crystal	space group	functional	ρ$_{calc}$ [g cm⁻³]	energy relative to competing phases [meV atom⁻¹]	cohesive energy [eV/atom]
N2S3Cl	C2/m	r2SCAN+rVV10	2.36	361	3.08